Calculated properties

- monoclinic CsK3As2O5 in #8: r2SCAN meta-GGA minimum arsenic–oxygen bond distance d_min 1.73 Å, minimum potassium–oxygen bond distance d_min 2.63 Å, minimum cesium–oxygen bond distance d_min 2.99 Å
- monoclinic SrAu7In2Si2 in #12: r2SCAN meta-GGA Sr 4d projected DOS at the Fermi level (states/eV per Sr atom) 0.47, Au 5d projected DOS at the Fermi level (states/eV per Au atom) 0.078, In 5s projected DOS at the Fermi level (states/eV per In atom) 0.13, In 5p projected DOS at the Fermi level (states/eV per In atom) 0.56, Si 3p projected DOS at the Fermi level (states/eV per Si atom) 0.28
- orthorhombic ZnMnO2 in #33: r²SCAN+U and HSE06 stiffness coefficient c44 30.0 GPa, stiffness coefficient c55 29.8 GPa, stiffness coefficient c66 31.7 GPa
- orthorhombic URe2, +3% biaxial strain in the (001) plane: MACE-MPA-0 (machine-learned potential) ΔE vs. the undeformed cell 30.45 meV per atom, average of the two in-plane principal stresses (tension taken as positive) 8.723 GPa
- monoclinic KTlZn2Cl8 in #12: r²SCAN+rVV10 shifted to the HSE06 gap refractive index in the long-wavelength limit 1.84, high-frequency relative permittivity 3.37, n(589 nm) 1.91, optical anisotropy Δn in the long-wavelength limit 0.042, 589 nm birefringence 0.046, Abbe number (νd) 12
- tetragonal YSi2TaS8 in #119: r2SCAN meta-GGA calculated minimum direct band gap 1.350 eV
- trigonal Fe3Co4Ge2 in #164: DFT (PBEsol) unit-cell parameter a 3.972 Å, cell parameter along the c axis 7.376 Å, theoretical density 9.038 g/cm^3, mean nearest-neighbour (NN) spacing 2.425 Å
- tetragonal Fr2NbIBr5 in #107: r²SCAN+rVV10 DOS effective mass md* of the conduction band 1.5 m0, conduction band effective density of states Nc at 300 K 4.6e+19 cm^-3, spacing of the two lowest conduction bands in the spin channel of the CBM 0.02 eV, energy distance to the bottom of the conduction band of opposite spin 0.45 eV, hole effective mass mp* 2.0 m0, hole DOS mass mdh 1.2 m0